Ga2 In2 S3 Se1 [Cm, No. 8] was studied in rVV10, where its lowest optical phonon frequency at Γ (imaginary shown as negative) equals 50.87 cm⁻¹.

Within PET-OMat-S (machine-learned potential), the Zr-Co compound Zr₂Co [I4/mcm, No. 140] is found to have a lowest optical phonon frequency at Γ (imaginary shown as negative) of 97.19 cm⁻¹.

Within DFT-PBEsol, strontium palladium oxide (SrPdO₃) [P6₃/mmc, No. 194] is found to have a lowest optical phonon frequency at Γ (imaginary shown as negative) of -75.41 cm⁻¹, an average high-frequency dielectric constant of 5.996 and a direction-averaged n(0) of 2.449.

Hg3 Mg1 S2 Te2 [R3m, No. 160] was studied in PET-OMAD-S (machine-learned potential), where its lowest optical phonon frequency at Γ (imaginary shown as negative) equals 16.66 cm⁻¹.

Within DFT-PBEsol, O3 S1 Zn4 [I4̄2m, No. 121] (at a pressure of 4 GPa) is found to have a lowest optical phonon frequency at Γ (imaginary shown as negative) of 104.9 cm⁻¹.

calcium copper fluoride (CaCuF₆) [R3̄, No. 148] was studied in DFT (r2SCAN), where its lowest optical phonon frequency at Γ (imaginary shown as negative) equals -360.8 cm⁻¹.

Within PET-MAD-S 1.6+D3(BJ) (machine-learned potential), S2 Sb2 Se1 [R3̄m, No. 166] (-2.25% biaxial strain parallel to (0001)) is found to have a lowest optical phonon frequency at Γ (imaginary shown as negative) of 56.93 cm⁻¹.

Within DFT-PBEsol, Al3 As5 B2 [Imm2, No. 44] is found to have a lowest optical phonon frequency at Γ (imaginary shown as negative) of 71.74 cm⁻¹.